Computed values

Crystal	Space group	Method	Wavelength (dip in reflectance) [nm]	Reflectance (dip in reflectance) [%]
stannite-type Cu2ZnGeTe4	-	r2SCAN+rVV10	660	28
Ca2Mg3Rh	R-3m	r2SCAN meta-GGA	620	57
Pd4Al3Si	R3	r2SCAN meta-GGA	660	48
CaAg3Zn2	P63/mmc	r2SCAN meta-GGA	410	38
MgTi3Rh4	R-3m	r2SCAN meta-GGA	630	46
BaZnSn2	Cmcm	r2SCAN meta-GGA	480	47
YAuTe2	Amm2	r2SCAN+rVV10	420	30
Y5ScCu6	Immm	r2SCAN meta-GGA	400	30